Computed values

[r²SCAN] IrOsSc2 [Fm-3m]: minimum scandium–iridium bond distance d_min = 2.77 Å, minimum scandium–osmium bond distance d_min = 2.77 Å
[r²SCAN] AlZr3B4 [Pmmm]: nearest-neighbour B–B distance = 1.82 Å, minimum zirconium–boron bond distance d_min = 2.50 Å, minimum aluminum–boron bond distance d_min = 2.51 Å
[r²SCAN] W2CuBiO8 [P-1]: minimum tungsten–oxygen bond distance d_min = 1.77 Å, minimum copper–oxygen bond distance d_min = 1.84 Å, minimum bismuth–oxygen bond distance d_min = 2.35 Å
[r²SCAN] AgZrB [Cmcm]: nearest-neighbour B–B distance = 1.80 Å, minimum zirconium–boron bond distance d_min = 2.50 Å, minimum silver–boron bond distance d_min = 2.66 Å
[r2SCAN+rVV10] CuSbS3 [R-3]: minimum copper–sulfur bond distance d_min = 2.21 Å, minimum antimony–sulfur bond distance d_min = 2.54 Å
[r2SCAN+rVV10] GaZn2F8 [P-1]: minimum gallium–fluorine bond distance d_min = 1.86 Å, minimum zinc–fluorine bond distance d_min = 1.87 Å
[r²SCAN] Zn2CoSc8 [C2/m]: minimum scandium–cobalt bond distance d_min = 2.65 Å, minimum scandium–zinc bond distance d_min = 2.66 Å
[r2SCAN+rVV10] Y3ScTe6 [R-3]: minimum scandium–tellurium bond distance d_min = 2.88 Å, minimum yttrium–tellurium bond distance d_min = 3.02 Å
[r²SCAN] HfRhP [P21/m]: minimum rhodium–phosphorus bond distance d_min = 2.38 Å, minimum hafnium–phosphorus bond distance d_min = 2.66 Å
[r²SCAN] Pd6YGe [P4/mmm]: minimum palladium–germanium bond distance d_min = 2.71 Å, nearest-neighbour Pd–Pd distance = 2.71 Å, minimum yttrium–palladium bond distance d_min = 2.86 Å
[r2SCAN+U+rVV10] NH4CoPO4·H2O [Pnma]: minimum hydrogen–oxygen bond distance d_min = 0.98 Å, minimum nitrogen–hydrogen bond distance d_min = 1.03 Å, minimum phosphorus–oxygen bond distance d_min = 1.52 Å, minimum cobalt–oxygen bond distance d_min = 2.05 Å
[r²SCAN] SnPt6La2Si [Pmmn]: minimum platinum–silicon bond distance d_min = 2.38 Å, minimum platinum–tin bond distance d_min = 2.62 Å, minimum lanthanum–platinum bond distance d_min = 3.08 Å
[r²SCAN] AlGaNi4La2 [P-3m1]: minimum nickel–gallium bond distance d_min = 2.45 Å, minimum nickel–aluminum bond distance d_min = 2.46 Å, minimum lanthanum–nickel bond distance d_min = 2.80 Å
[r²SCAN] Zr8Sb [I4/mmm]: minimum zirconium–antimony bond distance d_min = 3.15 Å, nearest-neighbour Zr–Zr distance = 3.15 Å
[r²SCAN] PdPt2Cu5 [I4/mmm]: nearest-neighbour Cu–Cu distance = 2.56 Å, minimum palladium–copper bond distance d_min = 2.56 Å, minimum platinum–copper bond distance d_min = 2.56 Å
[r²SCAN] Zn3TiZr5 [P63/mcm]: minimum zirconium–zinc bond distance d_min = 2.74 Å, nearest-neighbour Ti–Ti distance = 2.96 Å, nearest-neighbour Zr–Zr distance = 2.96 Å
[r²SCAN] InZr4C2Te [P-6m2]: minimum zirconium–carbon bond distance d_min = 2.33 Å, minimum zirconium–tellurium bond distance d_min = 2.95 Å, minimum zirconium–indium bond distance d_min = 3.18 Å
[r2SCAN+U] Li3MnO2F2 [Cmmm]: minimum manganese–oxygen bond distance d_min = 1.91 Å, minimum lithium–fluorine bond distance d_min = 2.00 Å
[r²SCAN] Ag2InF5 [Pnma]: minimum indium–fluorine bond distance d_min = 2.08 Å, minimum silver–fluorine bond distance d_min = 2.43 Å
[r²SCAN] IrCoV2Ge2 [Pm]: minimum vanadium–cobalt bond distance d_min = 2.33 Å, minimum cobalt–germanium bond distance d_min = 2.34 Å, minimum vanadium–iridium bond distance d_min = 2.46 Å
[r2SCAN+rVV10] SiAsSe3 [R-3]: minimum silicon–selenium bond distance d_min = 2.29 Å, minimum arsenic–selenium bond distance d_min = 2.47 Å
[r²SCAN] yttrium oxytelluride [I4/mmm]: minimum yttrium–oxygen bond distance d_min = 2.24 Å, minimum yttrium–tellurium bond distance d_min = 3.44 Å
[r2SCAN+rVV10] YbTlI3 [Cmcm]: minimum ytterbium–iodine bond distance d_min = 3.07 Å, minimum thallium–iodine bond distance d_min = 3.44 Å
[r²SCAN] BeLi4H6 [Cc]: minimum beryllium–hydrogen bond distance d_min = 1.42 Å, minimum lithium–hydrogen bond distance d_min = 1.83 Å
[r2SCAN+rVV10] C25H24AgN8O3P [P1]: minimum carbon–hydrogen bond distance d_min = 1.08 Å, minimum carbon–nitrogen bond distance d_min = 1.16 Å, minimum oxygen–nitrogen bond distance d_min = 1.25 Å, nearest-neighbour C–C distance = 1.39 Å, minimum carbon–phosphorus bond distance d_min = 1.82 Å, minimum silver–nitrogen bond distance d_min = 2.28 Å
[r2SCAN+rVV10] Cs2EuCl5 [Pnma]: minimum europium–chlorine bond distance d_min = 2.63 Å, minimum cesium–chlorine bond distance d_min = 3.43 Å
[r²SCAN] ScRh2Zn [Fm-3m]: minimum rhodium–zinc bond distance d_min = 2.68 Å, minimum scandium–rhodium bond distance d_min = 2.68 Å
[r²SCAN] AlCu8 [I4/mmm]: nearest-neighbour Cu–Cu distance = 2.53 Å, minimum copper–aluminum bond distance d_min = 2.56 Å
[r2SCAN+U] manganese metatitanate [Cmcm]: minimum titanium–oxygen bond distance d_min = 1.71 Å, minimum manganese–oxygen bond distance d_min = 1.97 Å
[r2SCAN+rVV10] C6H6CeNO8S [P-1]: minimum cerium–oxygen bond distance d_min = 2.40 Å
[r2SCAN+rVV10] Rb3Ca2Br2Cl5 [I4/mmm]: minimum calcium–chlorine bond distance d_min = 2.66 Å, minimum calcium–bromine bond distance d_min = 2.83 Å, minimum rubidium–bromine bond distance d_min = 3.37 Å, minimum rubidium–chlorine bond distance d_min = 3.55 Å
[r2SCAN+rVV10] In2As [P-3m1]: minimum indium–arsenic bond distance d_min = 2.81 Å